Task: estimate the r2SCAN result for amorphous SiO₂/largely crystalline HfO₂ with an oxide layer whose cations are 50% Ta and 50% Tl (remark: a learned potential made the glass).
Answer: ΔVT -0.627 V, thickness gain 2.974 Å and energy difference ΔE per cation relative to the parent oxide crystal -0.456 eV

Task: estimate the r2SCAN result for the BO_x-layered amorphous SiO₂/largely crystalline HfO₂ stack at a cation areal density of 3.6×10¹⁴ cm⁻² (remark: a learned potential made the glass; this method failed its lab check).
Answer: ΔVT -0.098 V, thickness gain 1.155 Å and energy difference ΔE per cation relative to the parent oxide crystal 0.160 eV